First-principles data

r2SCAN+rVV10 predicts that CsCuInBr6 (cesium copper indium bromide) (P1) has a conduction-band effective mass at 20° from the c axis of 41 mₑ.
r2SCAN+rVV10 predicts that LiTlPbCl4 (lithium thallium lead chloride) (P21/m) has an electron effective mass at 4° from the normal to the bc plane of 0.97 mₑ and an effective mass of electrons in the plane perpendicular to that direction of 0.55 mₑ.
r2SCAN+rVV10 predicts that KNaSe (potassium sodium selenide) (Pnma) has a ΔHf of -1.32 eV atom⁻¹.
rVV10 gives a neutral V(Se) center (site 4 of 7) in Sn3Zr2S3Se7 (P1) (supercell of 30 atoms) (remark: doubtful: it relaxed to a cell whose proportions differ from the given one's by over 8%) a DOS near EF (about ±0.4 eV) of 0.207 states/eV per atom.
r2SCAN gives Ca2YScSe4 (calcium yttrium scandium selenide) (P2/m) a plasma frequency ωp of 3.87 eV, a vF,rms of 5.66 ×10⁵ m/s, a product of resistivity and mean free path of 19.5 ×10⁻¹⁶ Ω m², an ωp,min of 3.11 eV, a max. plasma freq. of 4.30 eV and a resistivity scaling figure of merit ρλ for the best axis of 16.3 ×10⁻¹⁶ Ω m².
Measurements on CaS (Fm-3m) find a zone-centre LO phonon of 342 cm⁻¹. revPBE gives rock-salt calcium sulphide a highest zone-center phonon frequency with LO-TO splitting of 329 cm⁻¹ and a wavenumber of the LO mode at the zone centre of 329 cm⁻¹.
r2SCAN predicts that Ca2ZrO4 (Pbam) (at 300 K) has a phonon frequency below which 50% of the heat is carried of 89 cm⁻¹ and a phonon frequency below which 90% of the heat is carried of 249 cm⁻¹.
r2SCAN predicts that NaGe3P3 (Pmc21) has a net spin moment of 0.00 Bohr magnetons per atom.